## rhombohedral RbSc(SeO₃)(SeO₄) (R-3m)
r²SCAN results
E_above_hull: 0.0 meV per atom
atomisation energy per atom: 4.46 eV atom⁻¹
mass density: 3.62 g/cm3

## Nb2OsB2 (P4/mnc)
r²SCAN results
mass density: 11.06 g/cm3
formation energy ΔE_cp relative to the most competing phases: 24 meV per atom
atomisation energy per atom: 7.34 eV atom⁻¹
DOS(E_F): 0.45 per eV per atom

## monoclinic CaP₇ (P2₁/c), valence-band holes
r²SCAN + SOC results
remark: The undoped crystal's own electrons and holes change the coefficient by 10 μV/K or more up to 10¹⁸ per cm³ at 900 K, and the second set's often at heavier doping and lower temperature too. Those values hang on the gap, and on giving electrons and holes the same relaxation time. r2SCAN usually makes a gap too narrow. HSE06 gives these bands a gap of 1.62 eV
Seebeck coefficient at 300 K and a carrier concentration of 1e+18 cm⁻³: 577 μV/K
Seebeck coefficient at 300 K and a carrier concentration of 1e+19 cm⁻³: 380 μV/K
Seebeck coefficient at 300 K and a carrier concentration of 1e+20 cm⁻³: 193 μV/K
Seebeck coefficient at 300 K and a carrier concentration of 1e+21 cm⁻³: 52 μV/K

## cubic Ca₃AsBr₃(110) (Pm-3m), terminated by half a plane of Ca₂Br₂ over CaAsBr, from the bulk band edges
HSE06 results
surface ionization potential: 3.76 eV

## tetragonal CaCoPtGe₂ (I-4m2)
r²SCAN results
density of states at the Fermi level: 0.34 per eV per atom

## tetragonal MnCo₈ (I4/mmm)
r²SCAN results
a: 7.522 Å
unit-cell parameter c: 3.544 Å
mass density: 8.717 g/cm3
avg. NN distance r_NN: 2.428 Å

## ZrSeS/palladium disulfide vdW heterojunction
r²SCAN+rVV10 results
interlayer binding energy: 14.6 meV Å⁻²
vertical distance between the layers: 3.17 Å
interface dipole energy: 0.126 eV

## rhombohedral MgGa₂HfO₆ (R3)
r²SCAN results
⟨q_Bader⟩(Mg): 1.76 e
⟨q_Bader⟩(Ga): 1.98 e
⟨q_Bader⟩(Hf): 2.70 e
⟨q_Bader⟩(O): -1.41 e

## CsBeF3 (Pnma)
r²SCAN + SOC results
energy separation of the spin-split valence bands: 0.00 meV
valence-band spin-splitting coefficient α: 0.00 eV Å
conduction-band spin splitting: 0.00 meV
SOC-induced spin-splitting parameter α (conduction band): 0.00 eV Å

## orthorhombic La₃ScSn₂ (Immm)
r²SCAN results
principal component of the electric field gradient at the scandium site: -2.22 ×10²¹ V/m²
η_Q(Sc): 0.90
modulus of the scandium nuclear quadrupole coupling e²Qq/h: 11.8 MHz
frequency of the uppermost Sc NQR line: 2.31 MHz
principal component of the electric field gradient at the tin site: 6.15 ×10²¹ V/m²
η_Q(Sn): 0.07

## hexagonal TaPdCu (P-6m2)
r²SCAN results
bare conduction-electron plasma energy E_p: 5.98 eV
lowest principal unscreened plasma frequency: 5.51 eV
lowest plasmon energy: 14.42 eV
solar energy absorption of an opaque layer: 40 %
luminous transmittance T_lum for a 10 nm thin film: 16 %
hyperbolic window width: 0.00 eV

## orthorhombic Sr₂GeO₄ (Pna2₁), v_O, Wyckoff position 4a (0.25, 0.51, 0.36)
r²SCAN with HSE06 band edges results
remark: further charges may be stable
(2+/0) defect level above the top of the valence band: 2.92 eV
(2+/0) defect level below the bottom of the conduction band: 2.55 eV